- kesterite Ag2ZnSnTe4, N incorporated on the Te sublattice (N_Te): r²SCAN+rVV10 with HSE06 band edges (-1/0) charge transition level above the VBM 0.04 eV, (-1/0) charge transition level below the CBM 0.84 eV
- film of TiS2(0001) [P-3m1] on Mg2PN3(100) [Cmc21]: r²SCAN+rVV10 ideal work of separation (W_sep) 0.73 J/m², shortest nearest-neighbour distance across the interface 2.58 Å, dipole-induced potential shift at the interface 2.30 eV